Calculated properties

Task: estimate the DFT (r2SCAN) result for sigma-Ta2Al (P42/mnm).
Answer: unit cell volume 508.8 Å³, number of formula units Z 10 and volume per atom 16.96 Å³

Q: What does DFT (r2SCAN) give for Cd4Sb6ICl (C2)?
A: The unit cell volume is 803.3 Å³ and the number of atoms in the cell is 24.